Simulation summary

DFT (r2SCAN) predicts that BiGa2BO6 in C2/c (remark: has imaginary modes; without LO-TO splitting) has a highest-frequency Γ mode without LO–TO splitting of 1017 1/cm.